[r²SCAN] Sc2Ni2In in No. 65: plasma frequency ω_p = 4.55 eV, v_F,rms = 4.82 ×10⁵ m/s, ρ·λ = 12.6 ×10⁻¹⁶ Ω m², plasma frequency along the direction where it is lowest = 2.69 eV, largest intraband plasma frequency = 5.34 eV, ρλ product along the best axis = 9.36 ×10⁻¹⁶ Ω m²
[r²SCAN] Sc3GeN in No. 63: plasma frequency ω_p = 3.37 eV, v_F,rms = 3.57 ×10⁵ m/s, ρ·λ = 18.6 ×10⁻¹⁶ Ω m², plasma frequency along the direction where it is lowest = 1.43 eV, largest intraband plasma frequency = 5.18 eV, ρλ product along the best axis = 8.54 ×10⁻¹⁶ Ω m²